Simulation summary

We ran rigid-ion Morse (force field) on Ge1 O8 Sn3 in R-3, No. 148 and found that its cell volume V (hexagonal axes) is 379.2 Å³ and its number of formula units Z is 3.
We ran DFT-r2SCAN on Cl5 Cs2 F1 K1 Pd1 in Cm, No. 8 and found that its cell volume V (20 atoms) is 579.4 Å³.
When Mg2 S5 Sn3 in R-3m, No. 166 is calculated with DFT-HSE06, the cell volume V (hexagonal axes) is 654.3 Å³ and the number of formula units Z is 3.
When PbSb2O6-type SrSb2O6 in P-31m is calculated with MACE-MPA-0 (machine-learned potential), the cell volume V (Z = 1) is 135.4 Å³.
We ran r²SCAN+U on Ba3 Ce2 O6 in C2/m, No. 12 and found that its cell volume V is 446.8 Å³ and its number of atoms in the cell is 22.
We ran r²SCAN+rVV10 on Ti2ZnNi3Al2 in P-4m2 and found that its cell volume V (Z = 1) is 102.9 Å³.
When simple cubic Si is calculated with DFT (LDA), the cell volume V is 15.73 Å³ and the number of atoms in the cell is 1.
We ran DFT-PBEsol on Al1 Mn9 Nb3 Sc2 in Imma, No. 74 and found that its cell volume V (Z = 4) is 791.4 Å³.
We ran PET-OMAD-S (machine-learned potential) on body-centered tetragonal C and found that its cell volume V (8 atoms) is 47.48 Å³.
We ran DFT-r2SCAN on Hf3ZrBi2P2 in P3m1 and found that its cell volume V (8 atoms) is 171.5 Å³.
When Cl6 Na1 Tl2 Y1 in R-3, No. 148 is calculated with PET-OMat-S (machine-learned potential), the cell volume V (hexagonal axes) is 924.7 Å³ and the number of formula units Z is 3.
When Al4 Pt1 Zn1 in I422, No. 97 is calculated with DFT (LDA), the cell volume V (Z = 2) is 186.4 Å³ and the volume per atom is 15.53 Å³.
We ran r²SCAN+rVV10 on Co1 O3 V1 in Pnma, No. 62 and found that its cell volume V (20 atoms) is 201.4 Å³.
When InAl3Sb4 in Pmm2 is calculated with DFT-PBE, the cell volume V is 253.2 Å³, the number of formula units Z is 1 and the volume per atom is 31.65 Å³.
We ran DFT-r2SCAN on Br1 Re3 S4 in P2$_1$/c, No. 14 and found that its cell volume V (32 atoms) is 766.7 Å³ and its volume per atom is 23.96 Å³.
We ran r²SCAN0 on As1 S1 Sc1 in P4/nmm, No. 129 and found that its cell volume V is 107.5 Å³ and its number of formula units Z is 2.
When Li1 Mn1 O4 Rh1 in P4$_1$22, No. 91 is calculated with r²SCAN+U, the cell volume V (28 atoms) is 287.3 Å³.
When Cu3 Dy1 S3 in R-3, No. 148 is calculated with DFT-r2SCAN, the cell volume V (hexagonal axes) is 730.8 Å³ and the number of atoms in the cell is 42.
We ran optB88-vdW on Mo4GeC2Sb in P-6m2 and found that its cell volume V (8 atoms) is 114.3 Å³.
We ran SevenNet-0 (machine-learned potential) on PdCu2Te6 in P-31m and found that its cell volume V is 219.4 Å³ and its number of formula units Z is 1.
We ran MACE-MPA-0+D3(BJ) (machine-learned potential) on ordered WS$_{0.75}$Se$_{1.25}$ in P3m1, No. 156 and found that its cell volume V is 234.1 Å³ and its number of atoms in the cell is 12.
When Co1 Ir1 Ni1 in P3m1, No. 156 is calculated with DFT-PBEsol (remark: doubtful), the cell volume V (3 atoms) is 35.81 Å³.
When ordered HgSe$_{0.25}$Te$_{0.75}$ in R-3m, No. 166 is calculated with DFT-PBE, the cell volume V (hexagonal axes) is 668.3 Å³ and the number of atoms in the cell is 24.
When Ag4 S1 Se3 Te4 Y4 in Pm, No. 6 is calculated with DFT-r2SCAN, the cell volume V is 431.1 Å³ and the number of formula units Z is 1.